Simulation summary

r²SCAN+rVV10 shifted to the HSE06 gap gives Tl4CePu3S8 (R-3m) an ordinary index no at 589 nm (E ⊥ c) of 2.68 and a refractive index along the c axis at 589 nm of 2.48. r²SCAN+rVV10 shifted to the HSE06 gap predicts that C₂H₆S₂ (P2₁/c, No. 14) has a n (λ = 589 nm, E at 11° to a) of 1.70, a b-axis refractive index at 589 nm of 1.82 and a refractive index at 589 nm at 17° to the c axis of 1.86. r²SCAN shifted to the HSE06 gap predicts that BaSn(SO4)2 (P-3) has an ordinary index no at 589 nm (E ⊥ c) of 1.75 and a refractive index along the c axis at 589 nm of 1.79. r²SCAN shifted to the HSE06 gap gives CaScGaS₄ (Imma, No. 74) a n (E ∥ a, λ = 589 nm) of 2.56, a b-axis refractive index at 589 nm of 2.59 and a refractive index along the c axis at 589 nm of 2.62.